Simulation summary

Q: What does r2SCAN+rVV10 give for CoTiW2S6 in Pbcm?
A: The magnetic moment per formula unit is 0.02 μB.